## Li2AlH5 [#63]
DFT-r2SCAN results
cell volume: 300.8 Å³
number of formula units Z: 4

## LaAgGa2Al [#119]
r2SCAN+D3(BJ) results
conventional cell volume (Z = 2): 200.7 Å³

## Li4CaMgSi2 [R3m]
DFT-PBEsol results
volume of the unit cell (hexagonal axes, 24 atoms): 438.8 Å³

## NiPd4Se [#12]
MACE-MPA-0 (machine-learned potential) results
cell volume V (Z = 2): 180.5 Å³

## hexagonal BaF2
DFT-PBEsol results
volume of the unit cell (Z = 2): 98.59 Å³
volume per atom: 16.43 Å³

## ErCrB4 [Cmmm]
DFT-PBE results
unit cell volume: 230.6 Å³
number of atoms in the cell: 24
volume per atom: 9.610 Å³

## EuAuSb [#194]
BLYP results
unit-cell volume: 177.4 Å³
number of atoms in the cell: 6

## Y3CN [#44]
DFT-r2SCAN results
cell volume V (Z = 2): 192.3 Å³
volume per atom: 19.23 Å³

## Ta6CN2 [#149]
SevenNet-0 (machine-learned potential) results
volume of the unit cell (9 atoms): 123.6 Å³

## Sr2FeZnO6 [#225]
CHGNet 0.3.0 (machine-learned potential) results
remark: doubtful: the cell's symmetry or starting geometry may have kept it from a lower structure
unit-cell volume: 487.0 Å³
number of formula units Z: 4

## Mg2ZnO3 [#9]
SevenNet-0 (machine-learned potential) results
unit cell volume (24 atoms): 296.2 Å³
volume per atom: 12.34 Å³

## Ba2Pd10H [Cmm2]
DFT-r2SCAN results
volume of the unit cell (26 atoms): 472.2 Å³